Calculated properties

Compound	Symmetry	System	Method	Remark	Result
cubic RbF(100) grown on orthorhombic BaZnOS(010)	-	-	r2SCAN+rVV10 with HSE06 band edges	-	valence band step from BaZnOS to RbF -3.35 eV; conduction band step from BaZnOS to RbF 1.01 eV
CuZnMnSnSe4	I-4	-	r2SCAN+rVV10 shifted to the HSE06 gap	-	calculated absorption onset relative to the band gap 0.17 eV; optical absorption edge at 10 μm⁻¹ (direct transitions only) 0.63 eV; direct contribution to the absorption coefficient at 589 nm 20 per μm; η_max of an ideal 0.5 μm thick solar cell (direct transitions only) 10.1 %
orthorhombic ErCo(CN)6·4H2O	Cmcm, orthorhombic	-	r2SCAN+rVV10	4f levels left out	E_hull 203 meV per atom; mass per unit volume 2.53 g/cm^3
In3Se4	-	neutral Se vacancy (6-fold site) in a sheet, 28-atom cell, In-rich	BLYP	-	ΔE_f 0.16 eV
H-phase AlTi2C	-	-	r2SCAN	-	formation energy -0.79 eV per atom
SrPd2P	Pnma	-	r2SCAN	-	V_zz(Sr) 5.35 ×10²¹ V/m²; η_Q(Sr) 0.48; magnitude of the Sr quadrupole coupling constant 39.4 MHz; highest ν_NQR(Sr) 6.45 MHz; V_zz(P) -3.76 ×10²¹ V/m²; η_Q(P) 0.94
BeOsPb	I4mm	-	PBEsol	-	bulk modulus 134 GPa
KFeInF6	C2/c	-	r2SCAN+U shifted to the HSE06 gap	-	static refractive index n(0) 1.43; ε_inf 2.05; refractive index at 589 nm 1.44; Δn (long-wavelength limit) 0.021; refractive-index anisotropy at 589 nm 0.023; reciprocal dispersive power 61
orthorhombic CdCaBaAs2	Cmc21, orthorhombic	-	r2SCAN+rVV10	-	energy separation between the two highest valence bands 0.00 eV
trigonal UCeBaS6	P-31c, trigonal	-	r2SCAN+rVV10	-	E_hull 139 meV per atom; cohesive energy 5.20 eV per atom; mass per unit volume 4.41 g/cm^3; SOC-corrected formation energy -1.776 eV per atom
triclinic Na2ZnU2(C2O4)6·4H2O	P-1, triclinic	-	r2SCAN+U	-	stiffness matrix element C44 18.9 GPa; stiffness matrix element C55 13.0 GPa; stiffness matrix element C66 13.7 GPa; stiffness matrix element C14 0.3 GPa; stiffness matrix element C15 -1.9 GPa; stiffness matrix element C16 -3.5 GPa
rhombohedral C9H6N12S4Zn4	R3m, rhombohedral	-	r2SCAN+rVV10 shifted to the HSE06 gap	-	ordinary index n_o at 589 nm (E ⊥ c) 1.98; c-axis refractive index at 589 nm 1.72